First-principles data

DFT-r2SCAN predicts that AuCuY2 in Amm2 has a hyperbolic spectral bandwidth Δ(ħω) of 0.00 eV and an interband ε_2 averaged over 800–2500 nm of 41.
DFT-r2SCAN predicts that Sn3Ga2Mg4 in P-1 has a hyperbolic spectral bandwidth Δ(ħω) of 0.00 eV and an interband ε_2 averaged over 800–2500 nm of 42.
DFT-r2SCAN gives Ga4PdRh2Y in R-3m a hyperbolic spectral bandwidth Δ(ħω) of 0.00 eV and an interband ε_2 averaged over 800–2500 nm of 41.
DFT-r2SCAN gives Ag2GaBi in R-3m a hyperbolic spectral bandwidth Δ(ħω) of 0.00 eV and an interband ε_2 averaged over 800–2500 nm of 41.
DFT-r2SCAN gives Ir5TaSc4 in P4/mmm a hyperbolic spectral bandwidth Δ(ħω) of 0.00 eV and an interband ε_2 averaged over 800–2500 nm of 39.
DFT-r2SCAN predicts that PdNb4 in C2/m has a hyperbolic spectral bandwidth Δ(ħω) of 0.00 eV and an interband ε_2 averaged over 800–2500 nm of 76.
r2SCAN+rVV10 gives Al2Th2Se in R-3m a hyperbolic spectral bandwidth Δ(ħω) of 0.00 eV and an interband ε_2 averaged over 800–2500 nm of 29.
DFT-r2SCAN gives AgCu2La in R-3m a hyperbolic spectral bandwidth Δ(ħω) of 0.00 eV and an interband ε_2 averaged over 800–2500 nm of 34.
DFT-r2SCAN gives Mg6Pt2In in Immm a hyperbolic spectral bandwidth Δ(ħω) of 0.00 eV and an interband ε_2 averaged over 800–2500 nm of 53.
r2SCAN+rVV10 predicts that AuTeSe in P2/c has a hyperbolic spectral bandwidth Δ(ħω) of 0.00 eV and an interband ε_2 averaged over 800–2500 nm of 42.
DFT-r2SCAN predicts that Ag3RhCa2 in R-3m has a hyperbolic spectral bandwidth Δ(ħω) of 0.00 eV and an interband ε_2 averaged over 800–2500 nm of 33.
DFT-r2SCAN predicts that AuIr3Ca2Ge4 in P-4m2 has a hyperbolic spectral bandwidth Δ(ħω) of 0.00 eV and an interband ε_2 averaged over 800–2500 nm of 47.